Simulation summary

Ba3Zn4Ge2 in C2/m, #12, (010) surface plane, 4.4 Å film
functional: r²SCAN+SOC
density of states N(E) averaged over approximately EF ± 0.2 eV: 0.397 states/eV per atom

TaRu in P4/mmm, #123
functional: TM
density of states N(E) averaged over approximately EF ± 0.2 eV: 0.982 states/eV per atom
average band velocity magnitude at EF: 4.847 10⁵ m/s

Pt3Ni3Cd2 in Pmmm, #47, no spin
functional: TASK
density of states N(E) averaged over approximately EF ± 0.2 eV: 1.146 states/eV per atom

CoPt3Al4 in R3, #146
functional: r²SCAN-L
density of states N(E) averaged over approximately EF ± 0.2 eV: 0.609 states/eV per atom

Au5Ni in P4/mmm, #123, on the lattice of Pt5Ni
functional: AM05
density of states N(E) averaged over approximately EF ± 0.2 eV: 0.418 states/eV per atom

La3N2 in R-3m, #166, on the lattice of Y3N2
functional: r²SCAN+D3(BJ)
density of states N(E) averaged over approximately EF ± 0.2 eV: 0.362 states/eV per atom

AlTa4W5 in P4/mmm, #123
functional: DFT-r2SCAN
density of states N(E) averaged over approximately EF ± 0.2 eV: 0.697 states/eV per atom

A15 V3Ir, +2.4% biaxial strain in the (110) plane, other dimensions held
functional: DFT-PBEsol
remark: doubtful
density of states N(E) averaged over approximately EF ± 0.2 eV: 0.757 states/eV per atom

CSi7 in P-4m2, #115
functional: DFT-PBEsol
density of states N(E) averaged over approximately EF ± 0.2 eV: 0.060 states/eV per atom
VRH shear modulus G: 65.88 GPa
Young's modulus E in the Hill approximation: 164.2 GPa
second-order elastic constant C11: 191.2 GPa
second-order elastic constant C12: 57.11 GPa
second-order elastic constant C13: 72.96 GPa

PdAgZn in I4mm, #107
functional: DFT-r2SCAN
density of states N(E) averaged over approximately EF ± 0.2 eV: 0.269 states/eV per atom

NbVAu2 in P4/mmm, +1.5% biaxial strain in the (110) plane
functional: DFT (LDA)
density of states N(E) averaged over approximately EF ± 0.2 eV: 1.150 states/eV per atom
average band velocity magnitude at EF: 3.361 10⁵ m/s

Hf2Ir2Co2GaAl in P-4m2, #115
functional: DFT-PBEsol
density of states N(E) averaged over approximately EF ± 0.2 eV: 0.383 states/eV per atom
near-EF spin polarization: 48.93 %
maximum local spin moment: 0.903 μB
magnetocrystalline anisotropy energy (positive for an easy axis): -0.021 meV/atom
MAE per unit volume (positive for easy-axis anisotropy): -0.231 MJ/m³
orbital part of the moment on the most strongly magnetic element: 0.021 μB

Fe6ZnGe in P4/mmm, -0.8% biaxial strain in the (001) plane
functional: AM05
density of states N(E) averaged over approximately EF ± 0.2 eV: 0.515 states/eV per atom
near-EF spin polarization: -37.25 %
maximum local spin moment: 2.435 μB

ScRuCo2C in P4/mmm, #123, -1% biaxial strain in the (001) plane
functional: PBEsol+SOC
density of states N(E) averaged over approximately EF ± 0.2 eV: 0.436 states/eV per atom
maximum local spin moment: 0.514 μB
maximum on-site orbital magnetic moment (absolute value): 0.009 μB

Y2Ni2Ga3 in C2/m
functional: MS-PBEl
density of states N(E) averaged over approximately EF ± 0.2 eV: 0.701 states/eV per atom

CrCo2Al in Fm-3m
functional: DFT (LDA)
density of states N(E) averaged over approximately EF ± 0.2 eV: 1.071 states/eV per atom
average band velocity magnitude at EF: 1.201 10⁵ m/s
near-EF spin polarization: 97.14 %
maximum local spin moment: 1.391 μB

NbV2Sn6 in C222, #21
functional: optB88-vdW
density of states N(E) averaged over approximately EF ± 0.2 eV: 0.665 states/eV per atom
near-EF spin polarization: 32.64 %
maximum local spin moment: 0.831 μB

W2SnSe4Te2 in P3m1, #156
functional: DFT (LDA)
density of states N(E) averaged over approximately EF ± 0.2 eV: 0.255 states/eV per atom

dititanium carbide in P42/mnm, #136
functional: optB86b-vdW
density of states N(E) averaged over approximately EF ± 0.2 eV: 0.700 states/eV per atom

LaIr2Al2 in I4/mmm, #139, on the lattice of LaIr2Ga2
functional: HISS+SOC
density of states N(E) averaged over approximately EF ± 0.2 eV: 0.422 states/eV per atom

GdScGa in I4/mmm
functional: DFT-PBEsol
density of states N(E) averaged over approximately EF ± 0.2 eV: 1.004 states/eV per atom
near-EF spin polarization: 18.61 %
maximum local spin moment: 6.902 μB

PdIn2 in I4/mcm, #140
functional: DFT-r2SCAN
remark: doubtful
density of states N(E) averaged over approximately EF ± 0.2 eV: 0.354 states/eV per atom

BaMgAg in I4/mmm, #139
functional: r²SCAN+SOC
density of states N(E) averaged over approximately EF ± 0.2 eV: 0.693 states/eV per atom

CaAl2Sb in P4/mmm, #123
functional: DFT-HSE06
density of states N(E) averaged over approximately EF ± 0.2 eV: 0.442 states/eV per atom

Ba2Zn2Sn in C2/c, on the lattice of Ba2Au2Sn
functional: DFT-r2SCAN
density of states N(E) averaged over approximately EF ± 0.2 eV: 0.654 states/eV per atom

CdAsP in C2, #5, at 0.5 GPa
functional: DFT (LDA)
density of states N(E) averaged over approximately EF ± 0.2 eV: 0.304 states/eV per atom

HfPtSi in P63mc, #186
functional: r²SCAN+rVV10
density of states N(E) averaged over approximately EF ± 0.2 eV: 0.204 states/eV per atom

Mg5Y in P4/mmm, (101) surface, 13.3 Å film
functional: TM
density of states N(E) averaged over approximately EF ± 0.2 eV: 0.760 states/eV per atom

Y5Mg in P-6m2, #187, on the lattice of Ca5Mg
functional: DFT-r2SCAN
density of states N(E) averaged over approximately EF ± 0.2 eV: 2.081 states/eV per atom
intraband plasma frequency ωp (isotropic average): 2.019 eV
intraband plasma energy for polarisation parallel to the basal plane: 2.104 eV
Drude plasma energy ħω_p along the c axis: 1.839 eV
ρ × λ (directional average): 24.37 10⁻¹⁶ Ω m²
in-plane ρλ product: 23.11 10⁻¹⁶ Ω m²

MgLa3O in Pm-3m, #221, at 2 GPa
functional: AM05
density of states N(E) averaged over approximately EF ± 0.2 eV: 0.755 states/eV per atom

Mo3Ru in P2/m, #10
functional: AM05
density of states N(E) averaged over approximately EF ± 0.2 eV: 1.002 states/eV per atom
average band velocity magnitude at EF: 4.198 10⁵ m/s

ZnV2Se4 in C2/m, +1.5% biaxial strain in the (001) plane
functional: DFT-r2SCAN
density of states N(E) averaged over approximately EF ± 0.2 eV: 0.423 states/eV per atom
strain energy Es: 3.653 meV/atom
mean biaxial stress (tension positive): 2.081 GPa